DFT results

r2SCAN+SOC predicts that positive charge carriers (holes) in hexagonal KSnSb in #186 (remark: The undoped crystal's own electrons and holes change the coefficient by 10 μV/K or more up to 10¹⁸ per cm³ at 600 K and up to 10¹⁹ at 900 K, and the second set's often at heavier doping and lower temperature too. Those values, of which some even have their sign reversed, hang on the gap, and on giving electrons and holes the same relaxation time. r2SCAN usually makes a gap too narrow. HSE06 gives these bands a gap of 0.64 eV) has a thermoelectric power at 900 K and a carrier density of 1e+18 cm⁻³ of -66 μV K⁻¹, a thermoelectric power at 900 K and a carrier density of 1e+19 cm⁻³ of 236 μV K⁻¹ and a thermoelectric power at 900 K and a carrier density of 1e+20 cm⁻³ of 163 μV K⁻¹.
r2SCAN+rVV10 predicts that Pnma Ni2Ge(101) on Fm-3m Cu(111), fit 3 has a work of separation of 3.04 J m-2, a d_min (film–substrate) of 2.33 angstrom and a Φ(Ni2Ge) − Φ(Cu) of -0.0877 eV.
HSE06 gives tetragonal Ru2Ir3Zn(110) in #123 (7.6 Å film) a density of states within about 0.2 eV of the Fermi energy of 0.717 states/eV per atom.
r2SCAN+U gives NaMnCm3Ti3O12 in P1 a computed smallest direct gap of 1.10 eV and a computed band gap with SOC of 1.06 eV.